Calculated properties

## ZrAg₅Sb [#123]
DFT (PBEsol) results
cell volume (7 atoms): 139.6 Å³
volume per atom: 19.94 Å³

## BeAl₂Te₄ [#82]
DFT (PBEsol) results
conventional cell volume: 393.9 Å³
number of atoms in the cell: 14